Formula & Symmetry & System & Theory & Result \\
\hline
CoRhIr$_{2}$ & C2/m, No. 12 & - & r2SCAN meta-GGA & nearest neighbours (Co–Ir) 2.64 Å; nearest neighbours (Rh–Ir) 2.66 Å \\
BiAlCo2Nb2 & I-42d, #122 & - & r2SCAN meta-GGA & quadrupole coupling size (Co) 46.2 MHz; highest NQR line (Co) 8.94 MHz; field gradient Vzz (Al) -0.65 ×10²¹ V/m²; field gradient's asymmetry (Al) 0.00; quadrupole coupling size (Al) 2.29 MHz; highest NQR line (Al) 0.686 MHz \\
MoS$_{2}$(0001) (P6$_{3}$/mmc)/NaN$_{3}$(11-20) (R-3m) heterointerface & - & - & r2SCAN+rVV10 with HSE06 band edges & valence offset (film less substrate) 0.0651 eV; conduction offset (film less substrate) -3.72 eV \\
PbHgSSe & P6$_{3}$mc, No. 186 & at a pressure of 1 GPa & rVV10 & volume 29 Å³ per atom \\
Ga$_{2}$PN & Amm2, No. 38 & - & r2SCAN+rVV10 & volume 17 Å³ per atom \\
YAuGeS$_{3}$ & Cmcm, No. 63 & - & r2SCAN + spin-orbit coupling & r2SCAN gap with the coupling 0.99 eV \\
YAgSe$_{2}$ & P-42$_{1}$m, No. 113 & - & r2SCAN meta-GGA & electronic permittivity 7.84; ionic permittivity 9.26; refractive index 2.80; birefringence 0.127; reflectance below the gap 0.224; electronic polarisability 16.3 Å³ per formula unit \\
Sr2AuGa4Al3 & P-4m2 & - & r2SCAN meta-GGA & plasma frequency 4.60 eV; rms Fermi velocity 7.52 ×10⁵ m/s; resistivity times mean free path 18.5 ×10⁻¹⁶ Ω m²; lowest plasma frequency 3.27 eV; highest plasma frequency 5.13 eV; resistivity times mean free path along best axis 15.6 ×10⁻¹⁶ Ω m² \\
C$_{20}$H$_{12}$F$_{4}$N$_{2}$ & P2$_{1}$/c, No. 14 & - & r2SCAN+rVV10 shifted to the HSE06 gap & theoretical onset above band gap 0.35 eV; onset of direct absorption at 10 per μm 3.12 eV; direct absorption at 589 nm 0.00 per μm \\
Fr$_{4}$Rb$_{3}$F$_{8}$ & C2/m, No. 12 & - & r2SCAN meta-GGA & nearest neighbours (Fr–F) 2.75 Å; nearest neighbours (Rb–F) 2.82 Å \\
RbCeTe2 & R-3m & - & r2SCAN+rVV10 & formation energy -1.7 eV per atom \\
ScSiSe3 & R-3 & - & r2SCAN meta-GGA & electronic permittivity by r2SCAN 7.18 \\